First-principles data

Compound & Space group & Theory & Calculated bandgap energy [eV] \\
\hline
Li8 O8 Pb1 Sn1 & Amm2 & RS-DDH & 4.53 \\
YRh4In & F-43m & hybrid DFT (HSE06) & 0.00 \\